Calculated properties

Calculations on BaSr₅O₆ (space group C2/m) with r²SCAN yield an α_h of 5.36 and a mean energy of the longitudinal polar phonons of 55 meV.

Calculations on Sr3CaTe4 (space group Cmmm) with r2SCAN+rVV10 and r2SCAN yield an α_h of 1.55, a polaron binding energy for holes of 35 meV, a polaron mass for holes of 0.79 mₑ and a mean energy of the longitudinal polar phonons of 22 meV.

With r²SCAN, we obtain for Bi2O2S (space group P-3m1) an α_h of 1.98, a polaron binding energy for holes of 93 meV and a mean energy of the longitudinal polar phonons of 45 meV.